| Compound | Symmetry | Case | Method | Result |
|---|---|---|---|---|
| CrLuF₆ | #225 | - | r2SCAN+U shifted to the HSE06 gap | static refractive index n(0) 1.44; ε_∞ 2.09; refractive index at 589 nm 1.45; Abbe number V_d 71; E_onset (direct absorption, α = 1/μm) 6.96 eV; calculated absorption threshold measured from the band-gap energy 0.91 eV |
| VHfFeMgO₆ | #146 | start: HSE06 | G0W0 from HSE06 | HSE06+G0W0 band gap 2.80 eV; smallest direct QP gap between same-spin bands from one-shot GW on HSE06 2.91 eV; exchange splitting of the conduction band minimum from G0W0 on top of HSE06 1.81 eV; valence band edge spin splitting (HSE06+G0W0) 1.74 eV |
| CaTa2O6 | C2/m | - | r²SCAN | heat capacity per unit mass at constant volume and 298 K 0.339 kJ/(kg K) |
| tripotassium hexafluoroaluminate (K₃AlF₆) | #225 | electrons | r2SCAN+SOC | (PF/τ)_max (300 K) 3.1 ×10¹⁰ W/(m K² s); (PF/τ)_max (600 K) 8.7 ×10¹⁰ W/(m K² s); (PF/τ)_max (900 K) 16 ×10¹⁰ W/(m K² s) |
| MnW₂Ti₂ | #139 | - | r²SCAN | T_C 736 K; mean-field ordering temperature 1010 K; θ_CW 1010 K; magnon bandwidth W 431 meV |
| P2₁/c Ba₂TiO₄(101̄) on F4̄3m TaRuSb(110) | - | - | r2SCAN+rVV10 with HSE06 band edges | hole barrier from the film into the substrate -3.71 eV; electron barrier from the substrate into the film 0.81 eV |
| thortveitite-type Mn2P2O7 | C2/m | - | PBE+U | Mn spin moment 4.27 μB |
| Sn₂Ir(100) | #225 | top layer half a layer of Ir, then 2 Sn | r²SCAN | outward displacement of the outermost Ir atoms relative to the slab centre -0.40 Å |
| Sn₄CuAuPd₂ | #164 | - | HSE | lowest zone-center optical phonon frequency (negative if imaginary) 59.08 cm^-1 |
| magnesium metastannate (MgSnO₃) | #161 | 119Sn Mössbauer spectrum | r²SCAN | isomer shift (IS) at the Sn site relative to CaSnO₃ or SnO₂ 0.15 mm/s; Sn quadrupole splitting -0.21 mm/s; Sn-site V_zz 2.49 ×10²¹ V/m²; EFG asymmetry parameter η at the Sn site 0.00 |
| γ-selenious anhydride | #26 | - | r2SCAN+rVV10 | slope of E_g versus pressure -0.4 meV/GPa; calculated ∂E_g/∂(ln V) 0.01 eV; calculated direct-gap volume deformation potential a_V 1.13 eV; bulk modulus 27.1 GPa |
| CoNiO₃ | #2 | - | r2SCAN+U | calculated bandgap energy 1.0 eV |